{"formula": "HfCoSi (001)", "sg": "Pnma", "case": "7.0 Å thick layer", "xc": "PBEsol+DMFT", "γ [mJ/(mol K²)]": 9.432}
{"formula": "C14 TiCr2", "sg": "P63/mmc", "xc": "PBEsol+DMFT", "γ [mJ/(mol K²)]": 4.848}
{"formula": "Ba8AuZn2", "sg": "C2/m", "xc": "DFT-r2SCAN", "E_hull [meV per atom]": 38, "E_coh per atom [eV/atom]": 2.26, "total density of states (TDOS) at E_F [per eV per atom]": 0.84, "bare electronic specific heat coefficient γ [mJ/(mol K²)]": 21.9, "crystallographic density D_x [g/cm3]": 4.20, "formation energy with SOC [eV/atom]": -0.201}
{"formula": "a-C0.61B0.39 (3.122 g/cm3)", "xc": "r2SCAN+rVV10", "remark": "a learned potential made the glass; the glass is under strong stress", "vibrational entropy S_vib at 300 K [k_B per atom]": 0.580, "zero-point energy (ZPE) [meV per atom]": 154}